{"formula": "Y2Pt6B", "sg": "R-3m, no. 166", "xc": "r²SCAN", "remark": "metallic, and in good metals electrons carry most of the heat", "bulk modulus divided by modulus of rigidity": 4.22, "longitudinal sound velocity vL [km s⁻¹]": 4.04, "shear wave velocity [km s⁻¹]": 1.71, "average sound speed v_avg [km s⁻¹]": 1.94, "T_Debye [K]": 227, "minimum lattice thermal conductivity κ_min [W m⁻¹ K⁻¹]": 0.64}
{"formula": "MgPbSn4S6", "sg": "P2/m", "xc": "MACE-MPA-0 (machine-learned potential)", "formation energy from the elements [eV per atom]": -0.56}
{"formula": "Hf2ZrTiN", "sg": "P4/mmm", "xc": "r²SCAN", "L*": 77, "CIELAB a* (+ red, − green)": 2, "CIE 1976 b* coordinate": 0.00, "CIE 1976 a,b chroma": 2}
{"formula": "Hf4Ta2Zn3C3", "sg": "C2/c, no. 15", "xc": "r²SCAN", "2p orbital population per C atom (occupied states)": 3.3, "DOS-weighted average of E − EF over occupied C 2p states [eV]": -4.07}
{"formula": "YHf3Ru4", "sg": "R-3m, no. 166", "xc": "r²SCAN", "stiffness matrix element C11 [GPa]": 299, "stiffness matrix element C12 [GPa]": 118, "stiffness matrix element C13 [GPa]": 133, "stiffness matrix element C33 [GPa]": 269, "stiffness matrix element C44 [GPa]": 110, "stiffness matrix element C14 [GPa]": 26.0}
{"formula": "Li3Ge", "sg": "Fm-3m, no. 225", "xc": "r²SCAN", "average volume per atom [Å³/atom]": 14.9}
{"formula": "AuScSnTe3", "sg": "Cmcm, no. 63", "xc": "r²SCAN+rVV10", "calculated energy band gap [eV]": 0.00}
{"formula": "ZrTaNi", "sg": "Fmmm, no. 69", "xc": "r²SCAN", "Zr 4d contribution to N(EF) in states per eV per Zr atom": 0.71, "Ta 5d contribution to N(EF) in states per eV per Ta atom": 0.89, "Ni 3d contribution to N(EF) in states per eV per Ni atom": 0.33}
{"formula": "ordered CdTe0.5Se0.5", "sg": "P-4m2, no. 115", "case": "Se antisite on the Te site (SeTe), at the defect's most favorable μ limit", "xc": "r²SCAN+rVV10 with HSE06 band edges", "ΔHf (EF = E_VBM + Eg/2) [eV]": -0.04}
{"formula": "ZrRuZn11", "sg": "C2/m, no. 12", "xc": "r²SCAN", "formation energy from the elements [eV per atom]": -0.15}
{"formula": "ZrWSn2Se3S5", "sg": "P1, no. 1", "xc": "PET-MAD-S 1.6 (machine-learned potential)", "average volume per atom [Å³/atom]": 24.7}
{"formula": "CuNiTeO6", "sg": "P4_2nm, no. 102", "xc": "r²SCAN+U", "stiffness matrix element C11 [GPa]": 233, "stiffness matrix element C12 [GPa]": 168, "stiffness matrix element C13 [GPa]": 129, "stiffness matrix element C33 [GPa]": 396, "stiffness matrix element C44 [GPa]": 86.2, "stiffness matrix element C66 [GPa]": 172}
{"formula": "AlSb", "xc": "HSE06", "static k value": 11.3, "experiment": "static permittivity = 11.2"}
{"formula": "Ge2Se3", "sg": "R-3m, no. 166", "xc": "optB86b-vdW", "total magnetic moment per atom [μ_B/atom]": 0.00}
{"formula": "MnV2O5", "sg": "Cmcm, no. 63", "xc": "r²SCANh", "calculated minimum direct energy gap [eV]": 2.83, "volumetric mass density [g/cc]": 3.78, "energy relative to competing phases [meV/atom]": 3}
{"formula": "Ca4Nb2O9", "sg": "P21/c", "xc": "r²SCAN", "me* along b [m_0]": 0.74, "me* at 4° from a [m_0]": 4.4, "me* (4° from c*) [m_0]": 7.8}
{"formula": "Y2NiSn", "sg": "P2_1/m, no. 11", "xc": "r²SCAN", "nickel electric field gradient (Vzz) [×10²¹ V/m²]": 5.72, "electric field gradient asymmetry η at the nickel nucleus": 0.14, "Ni NQCC (absolute value) [MHz]": 22.4, "highest ν_NQR(Ni) [MHz]": 11.2, "tin electric field gradient (Vzz) [×10²¹ V/m²]": -5.83, "electric field gradient asymmetry η at the tin nucleus": 0.29}
{"formula": "La2CdO2", "sg": "I4/mmm, no. 139", "xc": "HSE06", "calculated energy band gap [eV]": 0.00}
{"formula": "NiCo3Al4", "sg": "P4/mmm", "xc": "r²SCAN", "calculated energy band gap [eV]": 0.00}
{"formula": "NbNO", "sg": "C2/m, no. 12", "xc": "r²SCAN", "formation energy from the elements [eV per atom]": -1.93}
{"formula": "In4Sn3O12(001)/Cu2GeS3(010)", "xc": "r²SCAN+rVV10", "work of separation per unit area [J m-2]": 1.13, "shortest nearest-neighbor distance across the interface [Å]": 1.80, "interface dipole potential step ΔV [eV]": -0.09}
{"formula": "defect chalcopyrite ZnGa2Se4", "sg": "I-4, no. 82", "case": "(102) facet", "xc": "r²SCAN+rVV10", "γ_surf [J m-2]": 0.67}
{"formula": "anatase TiO2", "sg": "I41/amd", "case": "Mg on Ti's site next to a vacancy of O", "xc": "r²SCAN", "remark": "Mg_Ti–v_O(+2) is lower with its parts further apart; the host may rearrange around Mg_Ti–v_O(+2)", "(2+/0) defect level above the top of the valence band [eV]": 0.19}
{"formula": "NaCu2AcF8", "sg": "I422, no. 97", "xc": "r²SCAN shifted to the HSE06 gap", "static index of refraction (electronic only)": 1.49, "ε_inf": 2.21, "optical constant n at 589 nm": 1.50, "optical birefringence (λ → ∞)": 0.023, "Δn(589 nm)": 0.024, "Abbe number": 83}